Simulation summary

crystal	symmetry	system	functional	remark	E$_{surf}$ [J/m^2]
(100) Al$_2$Pt$_5$Y surface	#139	10.2 Å slab	HISS	doubtful: it includes the strain energy of another functional's geometry	1.9
(011) Mn$_2$GeO$_4$ surface	#55	-	r2SCAN+U	-	1.2
LaHgSn2	P4/mmm	(211) surface	r²SCAN	-	0.7
(210) Sn$_2$WTh surface	#62	-	r2SCAN+rVV10	-	0.9
(001) IrBiBaLiO$_6$ surface	#8	-	r²SCAN	-	0.5
(100) AlZnCu$_4$ surface	#38	-	r²SCAN	-	1.4
(010) C$_9$H$_7$NaO$_7$ surface	#2	terminated by H over O	r2SCAN+rVV10	-	0.2
(11$\bar{1}$) Al$_3$MnCa$_2$ surface	#5	-	r²SCAN	-	1.1